DFT results

crystal & space group & case & observed & theory & Sommerfeld coefficient γ [mJ/(mol K²)] \\
\hline
ordered Zr$_{0.5}$Ti$_{0.5}$Se$_2$ & P2/m & - & - & PBEsol+DMFT & 0.363 \\
InCoSb & F$\bar{4}$3m & - & - & PBEsol+DMFT & 5.772 \\
ScRuIn$_5$ & P4/mmm & - & - & PBEsol+DMFT & 7.385 \\
Sr$_4$FeCo$_3$N$_8$ & Cm & - & - & PBEsol+DMFT & 44.18 \\
Ni$_5$CuAl$_4$ & P4/mmm & - & - & PBEsol+DMFT & 11.21 \\
tetragonal SrCuO$_2$ & - & under biaxial strain of -3.6% in the (100) plane & - & PBEsol+DMFT & 2.956 \\
Nb$_6$PtGa & Pm$\bar{3}$ & - & - & PBEsol+DMFT & 41.040 \\
dicobalt boride (Co2B) & I4/mcm & - & Sommerfeld coefficient 13.401 mJ/(mol K²) & PBEsol+DMFT & 32.61 \\
Ti$_6$C$_5$O & C2/m & - & - & PBEsol+DMFT & 7.90 \\
nickel (Ni) & Fm$\bar{3}$m & under biaxial strain of +0.5% in the (110) plane & unstrained Ni (Fm-3m): Sommerfeld coefficient 7.4 mJ/(mol K²) (low-temperature calorimetry) & PBEsol+DMFT & 22.15 \\
CaCu$_3$O$_4$ & Cmmm & -1.5% uniaxial strain parallel to [010] & - & PBEsol+DMFT & 25.152 \\
Mo$_3$GeSi$_5$ & I4mm & - & - & PBEsol+DMFT & 1.863 \\
PdS$_2$Cl$_2$ & C2/m & - & - & PBEsol+DMFT & 1.515 \\
ZrMnGe & P$\bar{6}$2m & lattice fixed to that of TaMnGe & - & PBEsol+DMFT & 14.070 \\
VCoAs & - & (110)-oriented film, about 8 Å thick, orientation given in the ordered crystal's axes, with iron in place of the outermost cobalt & - & PBEsol+DMFT & 13.488 \\
NbW$_4$ (100) surface & C2/m & 6.5 Å thin film & - & PBEsol+DMFT & 13.655 \\